Computed values

Compound  Symmetry  Method  Result
Mg2CdO3  Cc  MACE-MPA-0 (machine-learned potential)  cell volume (24 atoms) 327.2 Å³
Ti2NbSb  P4/mmm  r2SCAN meta-GGA  unit cell volume 72.48 Å³; number of atoms in the cell 4
Al2PAs  R3m  r2SCAN meta-GGA  unit cell volume (hexagonal axes, 12 atoms) 260.2 Å³; volume per atom 21.68 Å³
Zn2Pt3O8  P2/m  r2SCAN meta-GGA  cell volume (Z = 1) 152.4 Å³
NbNiBe4  Cmmm  r2SCAN meta-GGA  volume of the unit cell (Z = 2) 119.2 Å³; volume per atom 9.930 Å³
BaSCl  C2/m  HSE06 hybrid DFT  conventional cell volume (Z = 4) 366.8 Å³; volume per atom 30.57 Å³
LaPdSn2  Cmcm  MACE-MPA-0 (machine-learned potential)  unit cell volume 410.1 Å³; number of atoms in the cell 16; volume per atom 25.63 Å³
AcThFe4Ge4  C2/m  r2SCAN meta-GGA  unit cell volume 373.8 Å³; number of formula units Z 2; volume per atom 18.69 Å³